{"compound": "AsSiTe₂Ti₂", "space_group": "P4̄m2", "method": "r²SCAN+rVV10", "total spin moment per formula unit [μB]": 0.00}
{"compound": "Se₇TeV₃W", "space_group": "P3m1", "method": "r²SCAN+rVV10", "remark": "another spin order may be lower", "total spin moment per formula unit [μB]": 2.89}
{"compound": "Co₂GdGe₂", "space_group": "I4/mmm", "method": "PBE", "remark": "other calculations of this phase find no net moment", "total spin moment per formula unit [μB]": 7.10}
{"compound": "Rb₄Te₄Ti", "space_group": "I4̄2m", "method": "r²SCAN+rVV10", "total spin moment per formula unit [μB]": 0.00}
{"compound": "HgBe7Te8", "space_group": "P1", "method": "r²SCAN", "total spin moment per formula unit [μB]": 0.00}
{"compound": "CoHfNiSi₂", "space_group": "I4̄m2", "method": "PBE", "remark": "other calculations of this phase find no net moment", "total spin moment per formula unit [μB]": 0.60}
{"compound": "PdTi₄Zn", "space_group": "P4/mmm", "method": "r²SCAN+rVV10", "total spin moment per formula unit [μB]": 0.00}
{"compound": "Eu2GeS4", "space_group": "Ama2", "method": "PBE", "total spin moment per formula unit [μB]": 14.0}
{"compound": "RbVF6", "space_group": "R-3", "method": "r²SCAN", "total spin moment per formula unit [μB]": 0.00}
{"compound": "IPRu", "space_group": "P2₁3", "method": "r²SCAN", "total spin moment per formula unit [μB]": 0.00}
{"compound": "CoN₂Ti", "space_group": "P3m1", "method": "r²SCAN", "total spin moment per formula unit [μB]": 0.00}
{"compound": "Be₄PdZn", "space_group": "F4̄3m", "method": "r²SCAN", "total spin moment per formula unit [μB]": 0.00}
{"compound": "AlFe₇", "space_group": "I4/mmm", "method": "r²SCAN", "total spin moment per formula unit [μB]": 17.6}
{"compound": "B₆CeCo₁₂", "space_group": "R3̄m", "method": "r²SCAN", "total spin moment per formula unit [μB]": 8.84}
{"compound": "Cl₅H₄K", "space_group": "I4₁md", "method": "r²SCAN+rVV10", "total spin moment per formula unit [μB]": 0.00}
{"compound": "MgMo₃O₈Zn", "space_group": "P6₃mc", "method": "r²SCAN", "total spin moment per formula unit [μB]": 0.00}
{"compound": "GdNiAs", "space_group": "P63/mmc", "method": "r²SCAN", "total spin moment per formula unit [μB]": 7.2}
{"compound": "CeO₄P", "space_group": "P6₂22", "method": "TPSS", "total spin moment per formula unit [μB]": 1.00}
{"compound": "Ba₃CaSr₄", "space_group": "Immm", "method": "r²SCAN", "total spin moment per formula unit [μB]": 0.30}
{"compound": "L12 Fe3Pd", "space_group": "Pm-3m", "method": "r²SCAN", "total spin moment per formula unit [μB]": 9.23}
{"compound": "BaPbRa", "space_group": "Pnma", "method": "HSE06", "total spin moment per formula unit [μB]": 0.00}
{"compound": "Cu₂IrK₂O₆", "space_group": "R3̄m", "method": "r²SCAN+U", "total spin moment per formula unit [μB]": 0.00}
{"compound": "Ba₄Mn₄O₂₈P₇V", "space_group": "P1", "method": "r²SCAN+U", "remark": "the magnetic order is undecided", "total spin moment per formula unit [μB]": 0.00}
{"compound": "Fe₂O₅Zr", "space_group": "Cmcm", "method": "r²SCAN+U", "total spin moment per formula unit [μB]": 0.00}